First-principles data

GaGeS [C2/m, No. 12] by DFT-LDA -> unit cell volume (Z = 4) 258.7 Å³
CaSc2Se4 [P2/m, No. 10] by HSEsol -> unit-cell volume (7 atoms) 172.9 Å³
NaSr3BiO6 [R-3c] by DFT (PBE) -> volume of the unit cell (hexagonal axes) 1047 Å³, number of atoms in the cell 66, volume per atom 15.86 Å³
CaHgSn2 [P4/mmm] by optB88-vdW -> unit cell volume (Z = 1) 103.9 Å³, volume per atom 25.97 Å³